DFT results

Task: estimate the GGA-PBEsol result for monoclinic Hf2Mn (space group #12).
Answer: volume of the unit cell (Z = 4) 211.1 Å³

Task: estimate the PET-OMat-S (machine-learned potential) result for trigonal V4Au2CN (space group #164).
Answer: unit-cell volume (Z = 1) 100.2 Å³

Q: What does r2SCAN meta-GGA give for orthorhombic La2Pt2Sn (space group #63)?
A: The volume of the unit cell is 521.8 Å³ and the number of formula units Z is 4.

Q: What does r2SCAN meta-GGA give for hexagonal Mg14ZnBi (space group #187)?
A: The unit-cell volume is 357.3 Å³, the number of atoms in the cell is 16 and the volume per atom is 22.33 Å³.

Q: What does HISS give for Ta2V (space group P4/mmm)?
A: The unit cell volume (Z = 2) is 99.20 Å³.

Task: estimate the DFT-LDA result for tetragonal Mg3Y2Zr (space group #123).
Answer: unit cell volume (Z = 1) 141.8 Å³ and volume per atom 23.63 Å³

Q: What does r2SCAN meta-GGA give for chalcopyrite CdGeAs2?
A: The volume of the conventional unit cell (Z = 4) is 404.2 Å³ and the volume per atom is 25.26 Å³.

Task: estimate the r2SCAN meta-GGA result for hexagonal YNbInC (space group #186).
Answer: unit-cell volume 149.0 Å³ and number of formula units Z 2